Calculated properties

Calculations on Cs2Ti2O5 (cesium dititanate) in C2/m with r2SCAN yield a total magnetic moment per formula unit of 0.00 μB. With r2SCANh, we obtain for SnTe (tin(II) telluride) in I4/m a magnetic moment per formula unit of 0.00 μB. Calculations on IrVO3 in Pm with r2SCAN+U (remark: the magnetic order is undecided) yield a magnetic moment of 1.04 μB/formula unit. With r2SCAN, we obtain for Y2GaSbO7 in Imma a net magnetic moment of 0.00 μB/formula unit. Calculations on PaB in Cmcm with r2SCAN yield a net moment of 0.00 μB/formula unit. Calculations on wolframite-type manganese molybdate with r2SCAN (remark: in its own antiferromagnetic order) yield a net magnetic moment of 0.00 μB/formula unit. Calculations on KBiHf2O6 in Pmc2_1 with PBE yield a net magnetic moment of 0.00 μB/formula unit. With PBEsol, we obtain for ScTiAl2O6 in R3 (remark: another spin order may be lower) a net moment of 1.0 μB/formula unit. Calculations on RbCrAsO4 in P-1 with PBE+U (remark: another spin order may be lower) yield a total magnetic moment per formula unit of 4.00 μB. With HSE06, we obtain for Ba2Co3IrAs4 in C222 (remark: another spin order may be lower) a magnetic moment per formula unit of 4.94 μB. With r2SCAN+rVV10, we obtain for AgSbTe in Pnma a net moment per formula unit of 0.00 μB. Calculations on Li3Cr2O5 in P-1 with r2SCAN+U yield a total spin moment of 0.00 μB per formula unit.